* Pr4C2Cl5 (Immm, orthorhombic): r²SCAN relative increase in electrical resistivity with temperature at room temperature 0.37 % per K, ρ(77 K) 30 micro-ohm cm, 8 nm wire resistivity at room temperature along the best of three axes 69 micro-ohm cm, current-weighted carrier mean free path ℓ (300 K) 4.3 nm, Drude relaxation time at room temperature 8.3 fs, electron thermal conductivity k_e at room temperature (WF law) 4.8 W/mK
* hP12-WB2 (P63/mmc, hexagonal): PBEsol + SOC relative increase in electrical resistivity with temperature at room temperature 0.43 % per K, ρ(77 K) 1.3 micro-ohm cm, current-weighted carrier mean free path ℓ (300 K) 9.9 nm, Drude relaxation time at room temperature 14 fs, electron thermal conductivity k_e at room temperature (WF law) 61 W/mK, free-carrier plasma frequency 5.5 eV